Na3SrBiO5 (P-1) by r²SCAN → mass that the first step gives off as O2 3.6 %
tetragonal distrontium rhodate (Sr2RhO4) (#139) by r²SCAN → mass that the first step gives off as O2 1.6 %